Formula; Symmetry; Theory; Result
Tb4HfAl15; R-3m; r²SCAN; volume of the unit cell (hexagonal axes, 60 atoms) 1120 Å³
tetragonal Lu3GaSe2 (lutetium gallium selenide); I4/mmm, tetragonal; r²SCAN; "conventional cell volume (12 atoms) 278.2 Å³; volume per atom 23.18 Å³"
monoclinic As2SSe2; C2/m, monoclinic; PET-OMat-S+D3(BJ) (machine-learned potential); volume of the conventional unit cell (Z = 2) 218.0 Å³
rhombohedral Tl2SrCdCl6 (thallium strontium cadmium chloride); R-3, rhombohedral; r²SCAN+rVV10; "cell volume V (hexagonal axes) 888.0 Å³; number of atoms in the cell 30"
LiAl6Si; R-3m; r²SCAN+rVV10; unit cell volume (hexagonal axes, 48 atoms) 1038 Å³
AgAlTiO4; I-4; r²SCAN; "unit cell volume (42 atoms) 635.5 Å³; volume per atom 15.13 Å³"
LaIr2O6; P-31m; r²SCAN; "cell volume V 122.7 Å³; number of atoms in the cell 9"
hexagonal VMoS2Se2; P-6m2, hexagonal; rVV10; "cell volume 117.3 Å³; number of formula units Z 1"
tetragonal HfGeO4; P-4m2, tetragonal; GGA-PBE; "cell volume (Z = 1) 65.10 Å³; volume per atom 10.85 Å³"
galena (PbS); Fm-3m; GGA-PBEsol; unit cell volume (8 atoms) 205.2 Å³
orthorhombic CrB (chromium boride); Cmcm, orthorhombic; rVV10; unit cell volume (Z = 4) 67.36 Å³
hexagonal Li4C2N3F3; P-62m, hexagonal; PBE+D3(BJ); unit cell volume (Z = 1) 120.0 Å³
Ta4NiAl; I422; r²SCAN; volume of the unit cell (12 atoms) 195.1 Å³
orthorhombic LaRu2B2 (lanthanum ruthenium boride); Fddd, orthorhombic; HISS; cell volume V (40 atoms) 591.8 Å³
tetragonal Al2S2Se; I4_1md, tetragonal; PET-OMat-S (machine-learned potential); cell volume V (Z = 4) 502.1 Å³
trigonal Hg2ZnSSe2; P3m1, trigonal; Stillinger-Weber (force field); unit cell volume (12 atoms) 302.5 Å³
orthorhombic SrMg2O3 (strontium magnesium oxide); Immm, orthorhombic; r²SCAN; "cell volume V 146.5 Å³; number of formula units Z 2"
orthorhombic LuBiTe3 (lutetium bismuth telluride); Fddd, orthorhombic; r²SCAN; "cell volume V 2923 Å³; number of formula units Z 16"
tetragonal BaRhSi3 (barium rhodium silicide); I4mm, tetragonal; r²SCAN+SOC; "cell volume V 193.9 Å³; number of atoms in the cell 10"
rhombohedral Ca2CdUS6 (calcium cadmium uranium sulfide); R3, rhombohedral; r²SCAN+rVV10; "cell volume (hexagonal axes) 730.8 Å³; number of atoms in the cell 30"
orthorhombic FeB4; -; PET-OMAD-S (machine-learned potential); volume of the unit cell (Z = 2) 70.38 Å³
GaSI; Pca21; HSE06+D3; "cell volume 349.3 Å³; number of formula units Z 4"
orthorhombic Fr2PtPo2; Immm, orthorhombic; r²SCAN+rVV10; cell volume (10 atoms) 413.3 Å³
Rb3ZrTe3; C2/m; r²SCAN+rVV10; "unit-cell volume 1207 Å³; number of atoms in the cell 28"